Crystal; Symmetry; Method; Calculated density [g/cm^3]; Mean nearest-neighbour (NN) spacing [angstrom]; Lattice parameter along the a axis [angstrom]; Lattice parameter c [angstrom]; O-site bond length averaged over the 6 nearest neighbours [angstrom]
Cu3O; P6322, No. 182; DFT (r2SCAN); 7.692; 2.066; 4.975; 4.162; 2.066